DFT results

Within r2SCAN, ScHf2Ir4Zn (space group R-3m) is found to have a product of resistivity and electron mean free path along the least favourable axis of 15.8 ×10⁻¹⁶ Ω m² and a charge-current spin polarization Pj of 78 %. Sc2CuSi (space group P21/m) was studied in r2SCAN, where its product of resistivity and electron mean free path along the least favourable axis equals 29.9 ×10⁻¹⁶ Ω m² and its charge-current spin polarization Pj equals 34 %. orthorhombic Y7Ge3N2 (space group #65) was studied in r2SCAN, where its product of resistivity and electron mean free path along the least favourable axis equals 23.9 ×10⁻¹⁶ Ω m². Within r2SCAN, tetragonal VW3Cr4 (space group #123) is found to have a product of resistivity and electron mean free path along the least favourable axis of 15.9 ×10⁻¹⁶ Ω m² and a charge-current spin polarization Pj of -28 %. Within r2SCAN+rVV10, La4Sb2AsTe (space group P2/m) is found to have a product of resistivity and electron mean free path along the least favourable axis of 35.6 ×10⁻¹⁶ Ω m². Pd2SnGe (space group P21/c) was studied in r2SCAN, where its product of resistivity and electron mean free path along the least favourable axis equals 22.7 ×10⁻¹⁶ Ω m². ZrTiIr (space group Pnma) was studied in r2SCAN, where its product of resistivity and electron mean free path along the least favourable axis equals 23.2 ×10⁻¹⁶ Ω m². monoclinic ScZrGaAl (space group #10) was studied in r2SCAN, where its product of resistivity and electron mean free path along the least favourable axis equals 16.4 ×10⁻¹⁶ Ω m². Within r2SCAN, orthorhombic Y3RhPt2ZnSn2 (space group #38) is found to have a product of resistivity and electron mean free path along the least favourable axis of 27.0 ×10⁻¹⁶ Ω m². orthorhombic Y3Ni3Al (space group #63) was studied in r2SCAN, where its product of resistivity and electron mean free path along the least favourable axis equals 23.5 ×10⁻¹⁶ Ω m². tetragonal YbNi2P2 (space group #139) was studied in r2SCAN, where its product of resistivity and electron mean free path along the least favourable axis equals 13.5 ×10⁻¹⁶ Ω m². Within r2SCAN, monoclinic ZnNb2Se4 (space group #12) is found to have a product of resistivity and electron mean free path along the least favourable axis of 68.8 ×10⁻¹⁶ Ω m². Within r2SCAN, monoclinic Sr3Cu2In3 (space group #12) is found to have a product of resistivity and electron mean free path along the least favourable axis of 39.2 ×10⁻¹⁶ Ω m². rhombohedral Cu5Ge2 (space group #160) was studied in r2SCAN, where its product of resistivity and electron mean free path along the least favourable axis equals 9.57 ×10⁻¹⁶ Ω m². orthorhombic Ce2W2N5H (space group #38) was studied in r2SCAN, where its product of resistivity and electron mean free path along the least favourable axis equals 47.6 ×10⁻¹⁶ Ω m² and its charge-current spin polarization Pj equals -53 %. Within r2SCAN, tetragonal Ta3W2Ru (space group #123) is found to have a product of resistivity and electron mean free path along the least favourable axis of 15.2 ×10⁻¹⁶ Ω m².